First-principles data

AgNCO (space group Cm) / r2SCAN+D3(BJ) / volume of the unit cell (32 atoms): 443.0 Å³
Ga<sub>5</sub>In<sub>2</sub>As<sub>4</sub>Sb<sub>3</sub> (space group R3m) / r2SCAN+D4+SOC / unit cell volume (hexagonal axes): 1121 Å³ / number of formula units Z: 3 / volume per atom: 26.69 Å³